DFT results

| Compound | Symmetry | Case | Theory | Remark | Work function [eV] |
|---|---|---|---|---|---|
| tetragonal YAg2Si2 | I4/mmm | (101) facet, Y-terminated, with Ag beneath | r²SCAN | - | 2.69 |
| orthorhombic CaY4Bi5 | Immm | (010) facet, CaY4Bi5-terminated, with CaY4Bi5 beneath | r2SCAN+rVV10 | - | 4.56 |
| cubic Mn3Ge | Pm-3n | (210) facet | r²SCAN | - | 4.22 |
| monoclinic Hf2Ti3Ge4 | P2_1/c | (010) facet, 13.7 Å thick | HISS | - | 3.34 |
| TaInAl2 | I4/mmm | (110) surface | r²SCAN | - | 4.03 |
| Ta3Zn2N | P4132 | (111) surface, ending in 3 Zn over 3 Ta | r²SCAN | - | 4.55 |
| monoclinic Ca4RhIn | C2/c | (130) facet | r²SCAN | - | 2.95 |
| monoclinic TaNb2C3 | C2/m | (131) facet, TaNb2C3-terminated, with TaNb2C3 beneath | r²SCAN | - | 3.61 |
| α-Zr5Si4 | - | (210) facet | r²SCAN | - | 3.75 |
| orthorhombic Ir5RhAl6 | Cmmm | (010) facet, 12.7 Å thick | MS0 | - | 5.16 |
| L21 Cu2MnAl | - | (100) facet, MnAl-terminated, with 2 Cu beneath | r²SCAN | - | 4.19 |
| Sr3CaFe4O12 | Amm2 | (100) surface, ending in SrCaO2 over O | r²SCAN | - | 3.15 |
| HfSiSe | P4/nmm | (001) surface | r2SCAN+rVV10 | - | 4.81 |
| monoclinic Lu5Pb3Ge | C2/m | (010) facet | r²SCAN | - | 4.75 |
| hexagonal DyZn5 | P6/mmm | (10-10) facet, terminated by half a layer of Zn, with DyZn beneath | r²SCAN | - | 4.08 |
| Ir2B | P63/mmc | (20-21) surface | r²SCAN | - | 5.33 |
| CsCl-type PdIn | - | (111) facet | r²SCAN | - | 4.43 |
| CoP3 skutterudite | - | (100) facet, P-terminated, with P and Co beneath | r²SCAN | - | 5.40 |
| hexagonal ScZrCu4Ga2 | P-6m2 | (11-20) facet, 8.3 Å thick | PBEsol | - | 4.40 |
| monoclinic HfZr2Cr2N5 | C2/m | (001) facet, 9.8 Å thick | r²SCAN | doubtful | 2.30 |
| orthorhombic ScFe2Si2 | Pbcm | (011) facet | r²SCAN | - | 4.18 |
| rhombohedral Sc8CO3N3 | R-3m | (10-11) facet, O2N-terminated, with 4 Sc beneath | r²SCAN | - | 5.43 |
| cubic Zr6Ru7Al16 | Fm-3m | (100) facet, Zr4Ru3-terminated, with 4 Al beneath | r²SCAN | - | 3.70 |
| rhombohedral Ti3Al2 | R-3m | (11-20) facet | r²SCAN | - | 4.13 |